First-principles data

PBE0 gives NbAu2 [#191] a formation energy of -0.15 eV/atom.
HSE06+D3(BJ) predicts that silicon(IV) selenide [#140] has a formation energy of -0.45 eV/atom. In experiments on SiSe2 (phase not stated), the formation enthalpy is -177.6 kJ/mol (single crystal, 298.15 K, fluorine combustion calorimetry).
r2SCAN gives NbPt8 [#139] a formation energy of -0.41 eV/atom.
r2SCAN predicts that Ni3GeSe2S2 [#5] has a formation energy of -0.33 eV/atom.
r2SCAN predicts that Nb2VS4 [#12] has a formation energy of -1.33 eV/atom.
r2SCAN+rVV10 gives Sr4SnI4 [#12] a formation energy of -1.56 eV/atom.
B3LYP gives SrHI3O9 [#14] a formation energy of -0.78 eV/atom.
r2SCAN+SOC predicts that MgYSn2 [#123] has a formation energy of -0.52 eV/atom.
PET-OMat-S (machine-learned potential) gives Sc6CoZn5 [#71] a formation energy of -0.38 eV/atom.
r2SCAN+rVV10 gives MgTe [R-3m] a formation energy of -1.00 eV/atom. Experimentally, MgTe (wurtzite, P63mc) has a formation enthalpy of -209.3 kJ/mol (298 K).
r2SCAN+U+rVV10 predicts that Li2MnSnBr6 [#146] has a formation energy of -1.28 eV/atom.
r2SCAN predicts that Ba3YWAs5 [#2] has a formation energy of -1.13 eV/atom.
r2SCAN gives K3DyV2O8 [P-3m1] a formation energy of -2.81 eV/atom.
r2SCAN predicts that Pt2Cu4Al9 [#164] has a formation energy of -0.51 eV/atom.
vdW-DF-C09 predicts that ordered Hf0.5Zr0.25Ti0.25N [#65] (remark: doubtful: it includes the strain energy of another functional's geometry) has a formation energy of -2.24 eV/atom.
MS-PBEl predicts that Ti2TaMoC3 [P-1] (remark: doubtful: it includes the strain energy of another functional's geometry) has a formation energy of -0.62 eV/atom.
r2SCAN+rVV10 gives Ba12Pd5Pt [#12] a formation energy of -0.46 eV/atom.
r2SCAN+U gives Ca5La2Mn8O24 [Pm] a formation energy of -2.53 eV/atom.
r2SCAN predicts that Fe2Pd8Al [#12] has a formation energy of -0.31 eV/atom.
r2SCAN predicts that GaAl2N3 [Cmc21] has a formation energy of -1.30 eV/atom.
r2SCAN+U predicts that TlBaCeBr6 [#163] has a formation energy of -2.02 eV/atom.
r2SCAN+D3(BJ) gives C56H62Ge2 [#2] (remark: doubtful: it includes the strain energy of another functional's geometry) a formation energy of -0.07 eV/atom.
PBEsol gives BaScAgTe3 [#63] a formation energy of -1.16 eV/atom.
r2SCAN gives BaAu4Si2 [#65] a formation energy of -0.39 eV/atom.